First-principles data

| compound | symmetry | theory | result |
|---|---|---|---|
| SrLaCoFeO6 | Cm | r2SCAN+U | cobalt site moment 1.58 Bohr magnetons; iron site moment 3.76 Bohr magnetons |
| VRuRhGa | P4mm | r2SCAN meta-GGA | vanadium site moment 1.00 Bohr magnetons; ruthenium site moment -0.12 Bohr magnetons; rhodium site moment 0.17 Bohr magnetons |
| Ni3PtO6 | R3 | r2SCAN+U | platinum site moment -0.17 Bohr magnetons |
| Fe6CoAl | P4/mmm | r2SCAN meta-GGA | cobalt site moment 2.00 Bohr magnetons; aluminum site moment -0.13 Bohr magnetons |